Calculated properties

compound  symmetry  system  theory  result
MoRb2O2F4  Ama2  hole self-trapping  DFT-r2SCAN  self-trapping energy E_ST 1.18 eV; energy level above the valence band maximum 3.14 eV; distortion energy E_dist 1.96 eV; hopping activation energy E_a 0.45 eV
Ca2Ir5InSi2  P4/mbm  193Ir Mössbauer spectrum  DFT-r2SCAN  ⟨δ⟩ relative to Ir metal -0.46 mm/s